Compound & Symmetry & Functional & Remark & Result \\
\hline
CdTl2Br3Cl & Immm & r²SCAN+rVV10 & - & energy above hull 56 meV/atom; cohesive energy 2.72 eV/atom; density 5.84 g/cm³; formation energy with spin-orbit coupling -0.984 eV/atom \\
Ta3Se2 & Aem2 & r²SCAN+rVV10 & - & energy above hull 0.0 meV/atom; cohesive energy 6.71 eV/atom; density 11.77 g/cm³; formation energy with spin-orbit coupling -0.626 eV/atom \\
C11H6ClN4O3Re & P-1 & r²SCAN+rVV10 & - & energy above hull 254 meV/atom; cohesive energy 5.47 eV/atom; density 2.56 g/cm³; formation energy with spin-orbit coupling -0.236 eV/atom \\
thulium magnesium selenide Tm2MgSe4 & Fd-3m & r²SCAN+rVV10 & 4f levels left out & energy above hull 1 meV/atom; density 6.00 g/cm³ \\
lithium palladium fluoride Li2PdF5 & Cmcm & r²SCAN & - & energy above hull 47 meV/atom; cohesive energy 3.76 eV/atom; density 3.57 g/cm³ \\
FeTi3V2P6O24 & R3 & r²SCAN+U & - & energy above hull 24 meV/atom; density 3.29 g/cm³ \\
Ta2Co2LaSr3O12 & P1 & r²SCAN+U & - & energy above hull 0.0 meV/atom; density 7.05 g/cm³; formation energy with spin-orbit coupling -2.983 eV/atom \\
barium yttrium molybdenum oxide Ba2YMoO6 & P-1 & r²SCAN+U & - & energy above hull 0.0 meV/atom; density 6.20 g/cm³ \\
MnGeS3 & P21/c & r²SCAN+rVV10 & - & energy above hull 62 meV/atom; cohesive energy 3.98 eV/atom; density 3.11 g/cm³ \\
bismuth indium sulfide BiInS3 & P2_1/m & r²SCAN+rVV10 & - & energy above hull 29 meV/atom; cohesive energy 3.48 eV/atom; density 5.61 g/cm³; formation energy with spin-orbit coupling -0.530 eV/atom \\
potassium lithium scandium sulfide KLi2Sc3S6 & C2/m & r²SCAN & - & energy above hull 53 meV/atom; cohesive energy 4.79 eV/atom; density 2.59 g/cm³ \\
SrCaCuP2O8 & P-1 & r²SCAN+U & - & energy above hull 21 meV/atom; density 3.89 g/cm³ \\